We ran r²SCAN+rVV10 on C4H4S2 (P21) and found that its unit-cell volume is 269.9 Å³ and its number of formula units Z is 2.

We ran LDA on Au2AsPSe8 (P1) and found that its cell volume (Z = 1) is 317.4 Å³.

When CaMgNiGa2 (P4/mmm) is calculated with r²SCAN, the cell volume V is 98.92 Å³ and the number of atoms in the cell is 5.

When LaCuAl3 (Fmm2) is calculated with r²SCAN, the conventional cell volume (20 atoms) is 391.9 Å³ and the volume per atom is 19.60 Å³.

When Cs3Au3As2 (R-3m) is calculated with GGA-PBE, the volume of the unit cell (hexagonal axes, Z = 3) is 851.5 Å³ and the volume per atom is 35.48 Å³.

When Ca2AuN (Fm-3m) is calculated with LAK, the conventional cell volume is 312.0 Å³ and the number of formula units Z is 4.

We ran GGA-PBEsol on Ta3Ir6CuAu2 (Immm) and found that its conventional cell volume (Z = 2) is 360.4 Å³.

We ran vdW-DF-cx on ZrAu2 (I4/mmm) and found that its volume of the unit cell (6 atoms) is 110.1 Å³ and its volume per atom is 18.35 Å³.

We ran r²SCAN on ZrPtBe2 (Fm-3m) and found that its cell volume (16 atoms) is 208.0 Å³.

When NbW2Al6 (C222) is calculated with OFR2, the cell volume V (Z = 2) is 279.5 Å³.

We ran LDA on Y2PdGa (Fm-3m) and found that its cell volume is 334.1 Å³ and its number of formula units Z is 4.

When Pb2Zn2SSe3 (R3m) is calculated with HISS+SOC, the volume of the conventional unit cell (hexagonal axes) is 687.8 Å³, the number of atoms in the cell is 24 and the volume per atom is 28.66 Å³.

We ran GGA-PBEsol on MgPt2Al (P21) and found that its unit cell volume is 121.1 Å³ and its number of formula units Z is 2.

We ran PET-MAD-S 1.6 (machine-learned potential) on Rh7Ag (Fm-3m) and found that its unit-cell volume is 450.5 Å³ and its number of atoms in the cell is 32.

We ran BEEF-vdW on TiSe (P-6m2) and found that its unit-cell volume (Z = 1) is 34.77 Å³.

We ran GGA-PBEsol on Zr4Ni3Ge (Pmm2) and found that its cell volume V (8 atoms) is 134.4 Å³.